Ba2RhN (No. 123) was studied in r2SCAN+rVV10, where its real part of the dielectric function at 633 nm equals -0.73 and its absorptive part ε_2 of the complex permittivity for 633 nm light equals 13.
Within r2SCAN, La2YRu (No. 63) is found to have a ⟨q_Bader⟩(La) of 0.74 e, a ⟨q_Bader⟩(Y) of 0.89 e and a ⟨q_Bader⟩(Ru) of -2.37 e.
Within r2SCAN, Y2Fe17C3 (No. 166) is found to have a magnetic moment per atom of 1.9 μB/atom.
BaMgGeS4 (No. 11) was studied in r2SCAN+rVV10, where its E_f equals -1.4 eV/atom.
Within r2SCAN+rVV10, the (110) surface of Ru3Ir2NiAl2 (P4/mmm) (3.9 Å film) is found to have an E_vac − E_F of 5.0 eV.
Within r2SCAN, a (001)-oriented Fe5Ga2Si surface (No. 139) (terminated by Ga over 2 Fe) is found to have a surface energy of 1.9 J m⁻².
Within r2SCAN+rVV10, BiInSe3 (No. 160) (at 300 K) is found to have a median group speed of heat-carrying modes in the direction of best heat conduction of 1.2 km/s and a median lifetime of phonons carrying heat along the best-conducting direction of 6.2 ps.
VCr3B2 (Fmm2) (+1.6% uniaxial strain along [001]) was studied in PBEsol (remark: without LO-TO splitting), where its highest optical phonon frequency at Γ equals 684 1/cm.
Within DD-RSH-CAM, Mg_Al in calcium titanate-type magnesium aluminium oxide (remark: further charges may be stable) is found to have a (-1/0) defect level above the top of the valence band of 1.98 eV and a (-1/0) defect level below the bottom of the conduction band of 7.11 eV.
Within r2SCAN, Mn4Rh2As3 (No. 38) is found to have a ⟨q_Bader⟩(Mn) of 0.85 e, a ⟨q_Bader⟩(Rh) of -0.49 e and a ⟨q_Bader⟩(As) of -0.81 e.
CaGe2Br6 (No. 12) was studied in r2SCAN + spin-orbit coupling, where its spin splitting of the valence band equals 0.00 meV, its valence-band spin-splitting coefficient α equals 0.00 eV Å, its spin splitting of the conduction band equals 0.00 meV and its linear spin-splitting coefficient of the conduction band equals 0.00 eV Å.
a (115)-oriented Co7Ni3 surface (No. 38) was studied in r2SCAN, where its ΔE_H2O* (r2SCAN) equals -0.41 eV, its ΔE_NH3* (r2SCAN) equals -0.73 eV and its adsorption energy of H2O relative to that of NH3 at the r²SCAN level equals 0.32 eV.